We ran r²SCAN+U on the sodium strontium uranium oxide Na2SrU2O7 (I4/mmm) and found that its calculated energy gap is 2.5 eV. When chalcopyrite silver gallium diselenide (I-42d) is calculated with HSE06 hybrid DFT, the calculated energy gap is 1.4 eV. When it is measured, the band gap is 1.83 eV.